First-principles data

Calculations on Zr2CuSb3 [P-4m2] with r²SCAN yield a conventional cell volume of 133.1 Å³, a number of atoms in the cell of 6 and a volume per atom of 22.18 Å³.
Calculations on tricalcium aluminate [No. 1] with r²SCAN yield a conventional cell volume (Z = 4) of 634.9 Å³.
Calculations on CuCdZn2O4 [No. 156] with GGA-PBE yield a conventional cell volume of 106.4 Å³, a number of atoms in the cell of 8 and a volume per atom of 13.30 Å³.
Calculations on γ-copper(I) bromide [No. 216] with PBEsol+D3(BJ) yield a conventional cell volume of 170.6 Å³ and a number of atoms in the cell of 8.
Calculations on AgCu [No. 123] with LDA yield a conventional cell volume (2 atoms) of 27.15 Å³.
With vdW-DF-cx, we obtain for demicheleite-(I) (BiSI) [Pnma] a conventional cell volume (12 atoms) of 357.1 Å³ and a volume per atom of 29.76 Å³.
Calculations on ZrIrSn [No. 189] with GGA-PBEsol yield a conventional cell volume (9 atoms) of 169.9 Å³.
With GGA-PBEsol, we obtain for LuHfN2 [No. 166] a conventional cell volume (hexagonal axes) of 144.6 Å³, a number of atoms in the cell of 12 and a volume per atom of 12.05 Å³.
With GGA-PBEsol, we obtain for Ga4PSb3 [No. 65] a conventional cell volume of 344.0 Å³ and a number of formula units Z of 2.
Calculations on TiAu3 [No. 221] with HSE yield a conventional cell volume of 70.55 Å³ and a number of atoms in the cell of 4.
With WC, we obtain for TaNbCo2Si2 [No. 115] a conventional cell volume of 87.17 Å³ and a number of formula units Z of 1.
With LDA, we obtain for fluorite-type strontium chloride a conventional cell volume of 317.4 Å³, a number of formula units Z of 4 and a volume per atom of 26.45 Å³.
Calculations on Hf2Ti2NbN5 [No. 44] with MACE-MPA-0 (machine-learned potential) yield a conventional cell volume (Z = 2) of 215.9 Å³ and a volume per atom of 10.80 Å³.
Calculations on sodium tellurite [No. 8] with r²SCAN yield a conventional cell volume (12 atoms) of 178.1 Å³.
Calculations on Ba2Sr4MgIn [No. 99] with PET-OMat-S (machine-learned potential) yield a conventional cell volume (Z = 1) of 382.2 Å³ and a volume per atom of 47.77 Å³.
Calculations on rock-salt SrTe [Fm-3m] with revPBE+D3 yield a conventional cell volume (Z = 4) of 287.5 Å³.
Calculations on TiMnRhGe [No. 216] with GGA-PBEsol yield a conventional cell volume (16 atoms) of 206.5 Å³.
Calculations on lithium fluoride [No. 225] with PBE+D3 yield a conventional cell volume (8 atoms) of 65.12 Å³.
With r2SCAN+rVV10, we obtain for TaI3Br [C2/m] a conventional cell volume of 684.9 Å³ and a number of atoms in the cell of 20.
With optB86b-vdW, we obtain for Ti2AlC MAX phase a conventional cell volume (8 atoms) of 110.4 Å³.
Calculations on CaMn2O8 [No. 164] with rVV10 yield a conventional cell volume (11 atoms) of 159.7 Å³.
With r²SCAN, we obtain for BaSrSn [No. 129] a conventional cell volume of 256.3 Å³ and a number of formula units Z of 2.
With GGA-PBEsol, we obtain for ZnGaPS [R3m] a conventional cell volume (hexagonal axes, 12 atoms) of 236.7 Å³.
Calculations on CuIn2PSe2 [No. 119] with r²SCAN yield a conventional cell volume (12 atoms) of 299.8 Å³ and a volume per atom of 24.98 Å³.